First-principles data

Within r2SCAN+rVV10, CdTe [Pmmn, #59] is found to have a calculated bandgap energy of 1.33 eV. Experiment gives CdTe (cubic, F-43m) a band gap of 1.44 eV (direct).
Within GW (G₀W₀@HSE06), Cd3InAlS6 [R3m, #160] (in the unit cell of Zn3InAlS6) is found to have a calculated bandgap energy of 1.05 eV.
Ba2PbPuO6 [Fm-3m, #225] was studied in HSE06, where its calculated bandgap energy equals 2.78 eV.
AgBiPtS2 [Cmc21, #36] was studied in HSE06, where its calculated bandgap energy equals 0.21 eV.
C14H12BClN2O2 [C2/m, #12] was studied in HSE06, where its calculated bandgap energy equals 3.71 eV.
Cu2HfTe3 [C2/m, #12] (uniaxial strain ∥ [100]: -3.6%, transverse dimensions constant) was studied in HSE06, where its calculated bandgap energy equals 0.72 eV.
ThW6S8 [R-3, #148] was studied in HSE06, where its calculated bandgap energy equals 1.34 eV.
Cs5HF4 [C2/m, #12] was studied in HSE06, where its calculated bandgap energy equals 4.69 eV.
Within HSE06, KNaMoF6 [P-31c] is found to have a calculated bandgap energy of 2.28 eV.
Eu2AgMg [Amm2, #38] was studied in r²SCAN (remark: doubtful: it relaxed to a cell whose proportions differ from the given one's by over 8%), where its calculated bandgap energy equals 0.00 eV.
CaBr2·6H2O [P321, #150] was studied in HSE06, where its calculated bandgap energy equals 5.37 eV.
Within PBEsol, Sc2CuPdAl2 [C2/m] is found to have a calculated bandgap energy of 0.00 eV.
Within r²SCAN, Na2Sn2S3 [I213, #199] is found to have a calculated bandgap energy of 1.26 eV.
Within HSE06, BaNpTcO6 [P312, #149] is found to have a calculated bandgap energy of 2.39 eV.
the (110) Au4Ag5 surface [I4/mmm, #139] (6.1 Å slab) was studied in r²SCAN, where its calculated bandgap energy equals 0.00 eV.
Ra3OsO6 [I4/m] was studied in HSE06, where its calculated bandgap energy equals 1.01 eV.
Within B3LYP, weissbergite (TlSbS2) [P-1] (on the r2SCAN+rVV10 structure) (remark: it relaxed far from the starting structure) is found to have a calculated bandgap energy of 2.35 eV. Measurements on it find a band gap of 1.42 eV (thermal gap, conductivity vs temperature).
CsK3Na2Sb2 [P3m1] was studied in HSE06, where its calculated bandgap energy equals 0.96 eV.
CaZn3SeTe3 [R3m, #160] was studied in DSH, where its calculated bandgap energy equals 2.79 eV.
AgCd2InSe2S2 [Fmm2] (on the lattice of NaCd2InSe2S2) was studied in HSE06, where its calculated bandgap energy equals 1.35 eV.
Within HSE06, Na2CBr [Immm, #71] is found to have a calculated bandgap energy of 4.84 eV.
Within r²SCAN, Rh9Ir2Pd [P4/mmm, #123] is found to have a calculated bandgap energy of 0.00 eV.
Ag3Sb [Pmmn, #59] ((010)-plane biaxial strain: +1.5%) was studied in r²SCAN, where its calculated bandgap energy equals 0.00 eV. As measured, unstrained Ag3Sb (phase not stated) has a band gap of 0 eV (metallic, no gap).
Within r²SCAN, ThV2SiCP [P4/mmm, #123] is found to have a calculated bandgap energy of 0.00 eV.